Calculated properties

SrMnF5 in P2_12_12_1 | r2SCAN meta-GGA (remark: another spin order may be lower) | total spin moment per formula unit: 4.00 μB
PaAl3 in R-3m | r2SCAN meta-GGA | net magnetic moment: 0.00 μB/formula unit
NaW2O6 in P4/mmm | DFT (PBE) | magnetic moment per formula unit: 0.00 μB
CoPt3Ni4 in P4/mmm | r2SCAN meta-GGA | net magnetic moment per formula unit: 6.29 μB
CsTl4I5 in P4/m | r2SCAN+rVV10 | net magnetic moment: 0.00 μB/formula unit
KAc3GeTe3 in P2_1/m | r2SCAN+rVV10 | total spin moment: 0.00 μB per formula unit
Mg2Co3Ga in R-3m | LDA (VWN) | magnetic moment: 3.43 μB per formula unit
T1-phase NaNbO3 | r2SCAN meta-GGA | net moment: 0.00 μB per formula unit